Computed values

## hexagonal Ga1 Nb1 Pt1 in P6̄m2
r²SCAN results
unit cell volume (Z = 1): 47.22 Å³
volume per atom: 15.74 Å³